DFT results

Calculations on MnNi2Pd9 [P4/mmm] with r²SCAN+SOC yield a local orbital moment on Ni for spin quantisation along the c axis of 0.091 μB and a m_orb(Ni) for M ∥ a of 0.095 μB.